- CdSnAsSb (space group R3m), ε_[0001] = +4.5%, uniaxial: OFR2 volume 31.8 Å^3/atom
- ordered Mg0.5Cd0.5In2O4 (space group F-43m): PBEsol volume 13.4 Å^3/atom
- NbW3 (space group Fm-3m): LDA volume 15.7 Å^3/atom
- Y3GaN (yttrium gallium nitride) (space group Pm-3m): PBEsol volume 20.7 Å^3/atom